Calculated properties

According to r2SCAN, SrCaCu2Ge2 in P-3m1, #164 has a convex hull distance ΔE_hull of 27 meV/atom, a cohesive energy Ec of 3.71 eV atom⁻¹, a DOS at the Fermi level of 0.62 per eV per atom, a bare Sommerfeld coefficient of 8.82 mJ/(mol K²) and a density ρ of 5.05 g/cm3.